crystal, space group, method, ΔE vs. competing phases [meV per atom]
Na2TiBr6, R-3, r2SCAN+rVV10, 16